Calculated properties

compound	space group	system	method	remark	result
nevskite (BiSe)	P-3m1	holes	r2SCAN+SOC	The undoped crystal's own electrons and holes change the coefficient by 10 μV/K or more up to 10²⁰ per cm³ at 300 K, up to 10²⁰ at 600 K and up to 10²¹ at 900 K, and the second set's often at heavier doping and lower temperature too. Those values, of which some even have their sign reversed, hang on the overlap, and on giving electrons and holes the same relaxation time. r2SCAN can close a real gap. HSE06 gives these bands no gap	maximum PF/τ at 300 K 4.7 ×10¹⁰ W/(m K² s); maximum PF/τ at 600 K 3.6 ×10¹⁰ W/(m K² s); maximum PF/τ at 900 K 2.3 ×10¹⁰ W/(m K² s)
tetragonal LaBiO2Te	I4mm	mobile electrons	HSE06+SOC	-	maximum PF/τ at 300 K 8.9 ×10¹⁰ W/(m K² s); maximum PF/τ at 600 K 22 ×10¹⁰ W/(m K² s); maximum PF/τ at 900 K 33 ×10¹⁰ W/(m K² s)
SrCaZnSbAs	Cmc21	holes	HSE06+SOC	-	maximum PF/τ at 300 K 3.1 ×10¹⁰ W/(m K² s); maximum PF/τ at 600 K 10 ×10¹⁰ W/(m K² s); maximum PF/τ at 900 K 19 ×10¹⁰ W/(m K² s)
monoclinic ThCN	C2/m	p-type conduction	HSE06+SOC	-	maximum PF/τ at 300 K 16 ×10¹⁰ W/(m K² s); maximum PF/τ at 600 K 32 ×10¹⁰ W/(m K² s); maximum PF/τ at 900 K 46 ×10¹⁰ W/(m K² s)
SrV2F12	P-4m2	holes	HSE06+SOC	The holes are so heavy that they may hop rather than move in bands, which the calculation assumes	maximum PF/τ at 300 K 3.9 ×10¹⁰ W/(m K² s); maximum PF/τ at 600 K 6.7 ×10¹⁰ W/(m K² s); maximum PF/τ at 900 K 9.8 ×10¹⁰ W/(m K² s)
monoclinic lutetium digermanate	C2/m	p-type conduction	r2SCAN+SOC	The holes are so heavy that they may hop rather than move in bands, which the calculation assumes	maximum PF/τ at 300 K 12 ×10¹⁰ W/(m K² s); maximum PF/τ at 600 K 12 ×10¹⁰ W/(m K² s); maximum PF/τ at 900 K 12 ×10¹⁰ W/(m K² s)
beta-silver aluminium oxide	-	mobile electrons	HSE06+SOC	-	maximum PF/τ at 300 K 2.6 ×10¹⁰ W/(m K² s); maximum PF/τ at 600 K 7.3 ×10¹⁰ W/(m K² s); maximum PF/τ at 900 K 13 ×10¹⁰ W/(m K² s)
orthorhombic ZnGaAlO4	Imma	p-type conduction	HSE06+SOC	-	maximum PF/τ at 300 K 48 ×10¹⁰ W/(m K² s); maximum PF/τ at 600 K 65 ×10¹⁰ W/(m K² s); maximum PF/τ at 900 K 74 ×10¹⁰ W/(m K² s)
Sr3Cu2Sc2O5S2	I4/mmm	electrons	HSE06+SOC	-	maximum PF/τ at 300 K 2.4 ×10¹⁰ W/(m K² s); maximum PF/τ at 600 K 6.3 ×10¹⁰ W/(m K² s); maximum PF/τ at 900 K 13 ×10¹⁰ W/(m K² s)
ZnGe(PO4)2	C2/m	electrons	HSE06+SOC	-	maximum PF/τ at 300 K 2.8 ×10¹⁰ W/(m K² s); maximum PF/τ at 600 K 7.7 ×10¹⁰ W/(m K² s); maximum PF/τ at 900 K 14 ×10¹⁰ W/(m K² s)
orthorhombic CuInSeS	I2_12_12_1	mobile electrons	r2SCAN+SOC	The undoped crystal's own electrons and holes change the coefficient by 10 μV/K or more up to 10¹⁸ per cm³ at 600 K and up to 10¹⁹ at 900 K, and the second set's often at heavier doping and lower temperature too. Those values hang on the gap, and on giving electrons and holes the same relaxation time. r2SCAN usually makes a gap too narrow. HSE06 gives these bands a gap of 0.97 eV	largest ratio of power factor to scattering time at 600 K with a thermopower of at least 100 μV/K in magnitude 2.4 ×10¹⁰ W/(m K² s); largest ratio of power factor to scattering time at 900 K with a thermopower of at least 100 μV/K in magnitude 4.7 ×10¹⁰ W/(m K² s)
farringtonite magnesium orthophosphate	-	p-type conduction	r2SCAN+SOC	The holes are so heavy that they may hop rather than move in bands, which the calculation assumes	maximum PF/τ at 300 K 14 ×10¹⁰ W/(m K² s); maximum PF/τ at 600 K 17 ×10¹⁰ W/(m K² s); maximum PF/τ at 900 K 16 ×10¹⁰ W/(m K² s)
tetragonal Ag2HgSnS4	I-42m	p-type conduction	HSE06+SOC	-	maximum PF/τ at 300 K 14 ×10¹⁰ W/(m K² s); maximum PF/τ at 600 K 43 ×10¹⁰ W/(m K² s); maximum PF/τ at 900 K 69 ×10¹⁰ W/(m K² s)
α-germanium(II) telluride	R3m	mobile electrons	r2SCAN+SOC	The undoped crystal's own electrons and holes change the coefficient by 10 μV/K or more up to 10¹⁸ per cm³ at 600 K and up to 10¹⁹ at 900 K, and the second set's often at heavier doping and lower temperature too. Those values hang on the gap, and on giving electrons and holes the same relaxation time. r2SCAN usually makes a gap too narrow. HSE06 gives these bands a gap of 0.61 eV	largest ratio of power factor to scattering time at 300 K with a thermopower of at least 100 μV/K in magnitude 13 ×10¹⁰ W/(m K² s)
ceria (ceric oxide)	-	p-type conduction	r2SCAN+SOC	-	maximum PF/τ at 300 K 60 ×10¹⁰ W/(m K² s); maximum PF/τ at 600 K 110 ×10¹⁰ W/(m K² s); maximum PF/τ at 900 K 130 ×10¹⁰ W/(m K² s)
RhBr3	C2/m	electrons	r2SCAN+SOC	The undoped crystal's own electrons and holes change the coefficient by 10 μV/K or more up to 10¹⁸ per cm³ at 900 K, and the second set's often at heavier doping and lower temperature too. Those values hang on the gap, and on giving electrons and holes the same relaxation time. r2SCAN usually makes a gap too narrow. HSE06 gives these bands a gap of 2.49 eV	maximum PF/τ at 300 K 17 ×10¹⁰ W/(m K² s); maximum PF/τ at 600 K 32 ×10¹⁰ W/(m K² s); maximum PF/τ at 900 K 36 ×10¹⁰ W/(m K² s)
InGa2AlO6	C2/c	electrons	r2SCAN+SOC	-	maximum PF/τ at 300 K 2.2 ×10¹⁰ W/(m K² s); maximum PF/τ at 600 K 6.1 ×10¹⁰ W/(m K² s); maximum PF/τ at 900 K 11 ×10¹⁰ W/(m K² s)
orthorhombic Ba(NH3)(BH4)2	Pnma	p-type conduction	r2SCAN+SOC	The holes are so heavy that they may hop rather than move in bands, which the calculation assumes	maximum PF/τ at 300 K 9.6 ×10¹⁰ W/(m K² s); maximum PF/τ at 600 K 8.3 ×10¹⁰ W/(m K² s); maximum PF/τ at 900 K 7.2 ×10¹⁰ W/(m K² s)
rhombohedral Zn3BeS4	R3m	mobile electrons	r2SCAN+SOC	-	largest ratio of power factor to scattering time at 300 K with a thermopower of at least 100 μV/K in magnitude 1.9 ×10¹⁰ W/(m K² s); largest ratio of power factor to scattering time at 600 K with a thermopower of at least 100 μV/K in magnitude 22 ×10¹⁰ W/(m K² s)
hexagonal germanium(II) selenide	-	p-type conduction	HSE06+SOC	-	maximum PF/τ at 300 K 4.4 ×10¹⁰ W/(m K² s); maximum PF/τ at 600 K 11 ×10¹⁰ W/(m K² s); maximum PF/τ at 900 K 18 ×10¹⁰ W/(m K² s)
tetragonal CsNaTe	P4/nmm	mobile electrons	HSE06+SOC	-	maximum PF/τ at 300 K 2.2 ×10¹⁰ W/(m K² s); maximum PF/τ at 600 K 8.1 ×10¹⁰ W/(m K² s); maximum PF/τ at 900 K 16 ×10¹⁰ W/(m K² s)
Y2ZnSe4	Fd-3m	electrons	HSE06+SOC	-	maximum PF/τ at 300 K 1.8 ×10¹⁰ W/(m K² s); maximum PF/τ at 600 K 5.1 ×10¹⁰ W/(m K² s); maximum PF/τ at 900 K 9.1 ×10¹⁰ W/(m K² s)
rhombohedral Ba3Bi2O8	R-3m	mobile electrons	HSE06+SOC	-	maximum PF/τ at 300 K 2.5 ×10¹⁰ W/(m K² s); maximum PF/τ at 600 K 6.8 ×10¹⁰ W/(m K² s); maximum PF/τ at 900 K 12 ×10¹⁰ W/(m K² s)
monoclinic Mg5Si2O8F2	P2_1/c	mobile electrons	HSE06+SOC	-	maximum PF/τ at 300 K 2.8 ×10¹⁰ W/(m K² s); maximum PF/τ at 600 K 7.7 ×10¹⁰ W/(m K² s); maximum PF/τ at 900 K 14 ×10¹⁰ W/(m K² s)